Within HSE06 with independent particles, tetragonal Ba2CaZn2As2F4 in No. 139 (wavelength: 193) is found to have an absorption coefficient at 193 nm on HSE06's bands of 122.73 per μm and an electronic permittivity by independent particles on HSE06's bands of 5.83.